Ba4LaTiNb3O15 (space group P3m1) | DFT-r2SCAN | lanthanum electric field gradient (V$_{zz}$): -5.06 ×10²¹ V/m² | La quadrupolar asymmetry parameter η$_{Q}$: 0.00 | magnitude of the La quadrupole coupling constant: 25.2 MHz | highest zero-field quadrupole resonance frequency of the La nuclei: 5.40 MHz | titanium electric field gradient (V$_{zz}$): 1.77 ×10²¹ V/m² | Ti quadrupolar asymmetry parameter η$_{Q}$: 0.00
Cr$_{6}$Ga$_{3}$CN$_{2}$ (space group P6$_{3}$/mcm) | DFT-r2SCAN | average volume per atom: 12 Å3/atom
Cd2BeO3 (space group Cmc21), Pr on Cd's site | r²SCAN with HSE06 band edges (remark: further charges may be stable; 4f levels left out) | charge-state transition level (+1/0) referenced to the VBM: 2.12 eV | charge-state transition level (+1/0) under the CBM: 0.03 eV
Ba5Ta4O15 (space group P-3m1) | DFT-r2SCAN | square root of the per-axis mean-square displacement (MSD) of Ba at 298 K: 0.080 Å | square root of the per-axis mean-square displacement (MSD) of Ta at 298 K: 0.058 Å | square root of the per-axis mean-square displacement (MSD) of O at 298 K: 0.088 Å